Computed values

Compound & Space group & Method & Result \\
\hline
Sr3Au2Sn2 & C2/m & r²SCAN & convex hull distance ΔE_hull 33 meV atom⁻¹; cohesive energy (E_coh) 3.46 eV per atom; D(E_F) 0.38 per eV per atom; band-structure Sommerfeld coefficient γ_band 6.37 mJ/(mol K²); density 6.88 g/cm³; SOC-corrected formation energy -0.779 eV per atom \\
Mg5Zn4Ga & P4/mmm & r²SCAN & convex hull distance ΔE_hull 71 meV atom⁻¹; cohesive energy (E_coh) 1.81 eV per atom; D(E_F) 0.29 per eV per atom; band-structure Sommerfeld coefficient γ_band 6.8 mJ/(mol K²); density 4.26 g/cm³ \\
BaPd2Ga & R-3m & PBEsol+DMFT & γ 4.500 mJ/(mol K²) \\
NbVO4 & P21/c & r2SCAN+U & C_V at 50 K 9.6 J/(mol K); C_V at 100 K 36.6 J/(mol K); C_V at 200 K 87.0 J/(mol K); C_V at 298 K 112.8 J/(mol K); C_V at 600 K 138.6 J/(mol K); C_V at 1000 K 145.2 J/(mol K) \\